crystal, method, valence offset (film less substrate) [eV], conduction offset (film less substrate) [eV]
tetragonal La2Pd2O5(110)/monoclinic SrGa4O7(100) interface, r2SCAN+rVV10 with HSE06 band edges, 1.33, -0.18
orthorhombic KO(110)/orthorhombic perovskite YScO3(001) interface, r2SCAN+rVV10 with HSE06 band edges, 0.22, -1.84